DFT results

Formula & Symmetry & System & Method & Remark & Result \\
\hline
BiInTe2 & R3m & tin at the bismuth position (Sn_{Bi}) & r2SCAN+rVV10 with HSE06 band edges & The perfect crystal gains by a distortion that a defect or a carrier set off in another calculation, so it is probably unstable at 0 K, and these numbers are for the undistorted form & charge-state transition level (-/0) referenced to the VBM 0.00 eV; charge-state transition level (-/0) under the CBM 0.15 eV \\
amorphous La40O60 & - & oxygen vacancy defect (v_{O}), mean of the individual site values & r2SCAN & the same calculation in HSE06 failed its lab check; a learned potential made the glass & charge-state transition level (+/2+) referenced to the VBM 2.80 eV; charge-state transition level (0/+) referenced to the VBM 3.32 eV; charge-state transition level (2-/0) referenced to the VBM 3.59 eV \\
Al₂Cu₂SeS₃ & C2 & substitutional Nd impurity at the Cu site & r2SCAN with HSE06 band edges & 4f levels left out & charge-state transition level (+/2+) referenced to the VBM 1.57 eV; charge-state transition level (+/2+) under the CBM 1.28 eV; charge-state transition level (0/+) referenced to the VBM 1.95 eV; charge-state transition level (0/+) under the CBM 0.90 eV; charge-state transition level (-/0) referenced to the VBM 2.77 eV; charge-state transition level (-/0) under the CBM 0.08 eV \\
NaW2O5(AsO4) & P212121 & O vacancy, site 4a at 0.1 0.75 0.2 & DD-RSH-CAM & further charges may be stable & charge-state transition level (0/2+) referenced to the VBM 3.73 eV; charge-state transition level (0/2+) under the CBM 0.96 eV \\
TeZn & P6_3mc & tellurium on the zinc site (Te_{Zn}), Wyckoff site 2b, x = 1/3, y = 2/3, z = 0.75 & r2SCAN+rVV10 with HSE06 band edges & further charges may be stable & charge-state transition level (+/2+) referenced to the VBM 0.17 eV; charge-state transition level (+/2+) under the CBM 2.16 eV; charge-state transition level (0/+) referenced to the VBM 0.48 eV; charge-state transition level (0/+) under the CBM 1.84 eV; charge-state transition level (2-/0) referenced to the VBM 1.43 eV; charge-state transition level (2-/0) under the CBM 0.90 eV \\
rutile GeO2 & P4_2/mnm & fluorine–vacancy complex (F_{O}–v_{Ge}) & r2SCAN & F_O–v_Ge(+2) can rearrange into a lower defect; the host may rearrange around F_O–v_Ge(+2); a lower state of F_O–v_Ge(+2) may be missing; F_O–v_Ge(+1) can rearrange into a lower defect; the host may rearrange around F_O–v_Ge(+1); F_O–v_Ge can rearrange into a lower defect & charge-state transition level (+/2+) referenced to the VBM -0.30 eV \\
ordered Mg0.5Zn0.5S & Pmc2_1 & zinc vacancy defect (v_{Zn}) & HSE06 & further charges may be stable & charge-state transition level (2+/3+) referenced to the VBM 0.21 eV; charge-state transition level (2+/3+) under the CBM 3.68 eV; charge-state transition level (0/2+) referenced to the VBM 0.87 eV; charge-state transition level (0/2+) under the CBM 3.01 eV; charge-state transition level (2-/0) referenced to the VBM 1.50 eV; charge-state transition level (2-/0) under the CBM 2.39 eV \\
Bi4Te3S3 & R3m & S vacancy, site 3a at 0 0 0.69 & r2SCAN+rVV10 with HSE06 band edges & further charges may be stable & charge-state transition level (0/2+) referenced to the VBM 0.69 eV; charge-state transition level (0/2+) under the CBM 0.04 eV \\
Mg3O8V2 & R-3m & nitrogen at the oxygen position (N_{O}), 18h site at (0.15, 0.85, 0.58) & HSE06 & further charges may be stable & charge-state transition level (2+/3+) referenced to the VBM 1.09 eV; charge-state transition level (2+/3+) under the CBM 3.88 eV; charge-state transition level (+/2+) referenced to the VBM 1.12 eV; charge-state transition level (+/2+) under the CBM 3.86 eV; charge-state transition level (0/+) referenced to the VBM 1.80 eV; charge-state transition level (0/+) under the CBM 3.18 eV \\
AgIn2PSe2 & I-4m2 & P on Se's site & DD-RSH-CAM & - & charge-state transition level (0/+) referenced to the VBM 0.11 eV; charge-state transition level (0/+) under the CBM 0.99 eV; charge-state transition level (-/0) referenced to the VBM 0.80 eV; charge-state transition level (-/0) under the CBM 0.30 eV \\
zinc-blende Si0.5Ge0.5 & - & carbon–vacancy complex (C_{Si}–v_{Si}), alloy with ordered site occupancy & r2SCAN & C_Si–v_Si(0) can rearrange into a lower defect; C_Si–v_Si can rearrange into a lower defect & charge-state transition level (0/+) referenced to the VBM 0.03 eV; charge-state transition level (-/0) referenced to the VBM 0.20 eV \\
alpha-Al2O3 & R-3c & N on O's site next to interstitial Cu & r2SCAN & the host may rearrange around N_O–Cu_i(-2) & charge-state transition level (2-/0) referenced to the VBM 6.79 eV \\